Calculated properties

Crystal	Theory	Remark	Valence band offset [eV]	CB offset [eV]
AlIn3As4 on AlGa3Sb4 at +0% strain, anion first	HSE06 with PBE spin-orbit shift and PBE potential alignment	positive if it keeps its carrier in the second material	0.493	-0.684
AlInAs₂ on +1%-strained GaInAs₂ (cation first)	LDA	positive if it keeps its carrier in the second material	0.206	0.615